{"compound": "antifluorite Mg2Sn", "space_group": "Fm-3m", "method": "r²SCAN", "unit-cell volume (12 atoms) [Å³]": 310.0}
{"compound": "Al2As2Ga2NP", "space_group": "C2", "method": "PET-MAD-S 1.6 (machine-learned potential)", "unit-cell volume [Å³]": 297.2, "number of formula units Z": 2, "volume per atom [Å³]": 18.57}
{"compound": "Fe9Pd2Pt", "space_group": "P4/mmm", "method": "EAM (force field)", "unit-cell volume [Å³]": 149.1, "number of formula units Z": 1}
{"compound": "In2RuY8", "space_group": "C2/m", "method": "r²SCAN", "unit-cell volume (Z = 2) [Å³]": 619.3}
{"compound": "Tl2FeSe2", "space_group": "Ibam", "method": "r²SCAN", "remark": "not the ground state", "unit-cell volume [Å³]": 565.8, "number of formula units Z": 4}
{"compound": "double perovskite Ba2CoO6W", "method": "r2SCAN+D4", "unit-cell volume [Å³]": 528.4, "number of atoms in the cell": 40}
{"compound": "Hf3Pt2FeAl3", "space_group": "P-62m", "method": "optB88-vdW", "unit-cell volume [Å³]": 152.1, "number of atoms in the cell": 9, "volume per atom [Å³]": 16.90}
{"compound": "FeNi2", "space_group": "Cmmm", "method": "EAM (force field)", "unit-cell volume [Å³]": 124.7, "number of formula units Z": 4, "volume per atom [Å³]": 10.39}
{"compound": "AsGdNi", "space_group": "P63/mmc", "method": "SevenNet-0 (machine-learned potential)", "unit-cell volume (6 atoms) [Å³]": 112.9}
{"compound": "BeLiSb", "space_group": "P63mc", "method": "HSEsol", "unit-cell volume [Å³]": 98.40, "number of atoms in the cell": 6}
{"compound": "ZrSiO4", "space_group": "I41/amd", "method": "PBE0", "unit-cell volume (24 atoms) [Å³]": 261.1}
{"compound": "Cu3Mn3O8", "space_group": "P43212", "method": "r2SCAN+U", "unit-cell volume (Z = 4) [Å³]": 571.8}
{"compound": "SSc7", "space_group": "Cmcm", "method": "r²SCAN", "unit-cell volume (Z = 4) [Å³]": 720.0}
{"compound": "AgGaSeTe", "space_group": "I212121", "method": "r2SCAN+SOC", "unit-cell volume (16 atoms) [Å³]": 443.3}
{"compound": "H2I4NaRb", "space_group": "I222", "method": "HISS", "unit-cell volume [Å³]": 583.1, "number of formula units Z": 2}
{"compound": "barium aluminum tantalate", "space_group": "Fm-3m", "method": "HSE", "unit-cell volume [Å³]": 503.7, "number of formula units Z": 4}
{"compound": "FeGeTe3", "space_group": "Pca21", "method": "r2SCAN+rVV10", "unit-cell volume (80 atoms) [Å³]": 1903}
{"compound": "Ba5N6SrTa2", "space_group": "Amm2", "method": "PET-MAD-S 1.6+D3(BJ) (machine-learned potential)", "unit-cell volume [Å³]": 622.3, "number of formula units Z": 2}
{"compound": "GeLa2Lu2OSi", "space_group": "Cmmm", "method": "GGA-PBEsol", "unit-cell volume (28 atoms) [Å³]": 628.3}
{"compound": "CsCl-type cesium iodide", "space_group": "Pm-3m", "method": "GGA-PBEsol", "unit-cell volume (Z = 1) [Å³]": 91.84}
{"compound": "AuCuNa6O4", "space_group": "Cmmm", "method": "GGA-PBE", "unit-cell volume [Å³]": 863.7, "number of formula units Z": 4, "volume per atom [Å³]": 17.99}
{"compound": "Co3Mn3O16Sn2", "space_group": "Cm", "method": "r2SCAN+U", "unit-cell volume (48 atoms) [Å³]": 515.0}
{"compound": "AgB2F8Li", "space_group": "P-3m1", "method": "r²SCAN", "unit-cell volume (Z = 1) [Å³]": 142.9}
{"compound": "perovskite europium manganite", "method": "HSE", "unit-cell volume [Å³]": 234.0, "number of formula units Z": 4}